{"formula": "Ni2Pt6GeSi3", "sg": "Pm", "xc": "PBE", "cell volume [Å³]": 175.6, "number of formula units Z": 1, "volume per atom [Å³]": 14.63}
{"formula": "PtNiAl3", "sg": "P21/m", "xc": "PBEsol", "cell volume V (10 atoms) [Å³]": 147.5, "volume per atom [Å³]": 14.75}
{"formula": "radium strontium cadmium arsenide Ra2SrCd6As6", "sg": "P-31m", "xc": "HSE06", "volume of the unit cell (15 atoms) [Å³]": 418.6}
{"formula": "Na-Mg-Au compound NaMg2Au4", "sg": "I4/mmm", "xc": "r2SCAN", "volume of the unit cell [Å³]": 268.7, "number of atoms in the cell": 14}